According to DFT (r2SCAN), Mo4Mn2Al3C3 (C2/c, monoclinic) has a magnetic moment on the manganese atom of 2.75 μ_B. At the hybrid DFT (HSE06) level, ErMoO4F (P21/c, monoclinic) (remark: 4f levels left out) shows a calculated band-gap energy of 5.24 eV. At the r2SCAN+rVV10 level, a PdRh2Nb4Se12(2 0 -1) slab (C2/m, monoclinic) shows a WF of 5.34 eV. According to DFT (r2SCAN), GaSi23 (Pm-3n) (at 300 K) (remark: metallic, and in good metals electrons carry most of the heat; the lattice part leaves out scattering by electrons, so may be too high) has a lattice thermal conductivity κL of 4.6 W/mK, a κ_lat without phonon-isotope scattering of 4.6 W/mK, a lattice thermal conductivity at a crystallite size of 100 nm of 3.4 W/mK, a lattice thermal diffusivity αL of 3.0 mm²/s, a ρc_v of 1.54 MJ/(m³ K) and an anharmonic phonon line width in % of frequency (heat-capacity-weighted average) of 5.3. According to DFT (r2SCAN), NbNiPd (Cmcm) has a ΔEf of -0.33 eV atom⁻¹. According to DFT-PBEsol, MgCd3SeTe3 (P3m1, trigonal) (+1.5% uniaxial deformation along [11-20], cell otherwise fixed) has a frequency of the lowest Γ-point optical mode (negative values denote imaginary frequencies) of 24.42 cm^-1. According to r2SCAN+rVV10, a CsCl-type SmRh(100)/rock-salt KH(100) junction has a minimum atom–atom distance between film and substrate of 1.71 Å and an interface dipole Δ of 3.77 eV. According to hybrid DFT (HSE06), Sr6Bi3O (Cmc21) has a calculated band-gap energy of 0.00 eV. According to DFT (r2SCAN), Y2MgSnO6 (R3, rhombohedral) has an elastic shear modulus of 69.9 GPa, a Young modulus of 178 GPa, a ν of 0.28, a density of 5.53 g/cm^3, a bulk modulus (K) of 124 GPa and an AU of 0.29. According to DFT (r2SCAN), antifluorite Li2Te (Fm-3m, cubic) has an electron–LO-phonon coupling constant αe of 1.05, an Eb (electron polaron) of 44 meV, a conduction-band polaron mass of 0.43 m_0, a Frohlich coupling strength for holes of 1.62, a hole polaron binding energy of 69 meV and a h⁺ polaron eff. mass of 1.2 m_0. According to r2SCAN+rVV10 with HSE06 band edges, Mg on the Sn site in chalcopyrite MgSnAs2 (I-42d, tetragonal) (defect formation energy minimized over growth conditions) has a defect formation energy at mid-gap of 1.54 eV. At the DFT (r2SCAN) level, HfVSn (P4/nmm, tetragonal) (remark: elastically unstable) shows a second-order elastic constant C11 of 123 GPa, a second-order elastic constant C12 of 130 GPa, a second-order elastic constant C13 of 86.7 GPa, a second-order elastic constant C33 of 205 GPa, a second-order elastic constant C44 of 68.0 GPa and a second-order elastic constant C66 of 121 GPa.